{"formula": "MnTaO4", "sg": "P-1", "case": "at 300 K", "xc": "r2SCAN+U", "frequency at which the normalised accumulated lattice thermal conductivity for 100 nm crystallites reaches 50% [1/cm]": 88, "frequency at which the normalised accumulated lattice thermal conductivity for 100 nm crystallites reaches 90% [1/cm]": 317}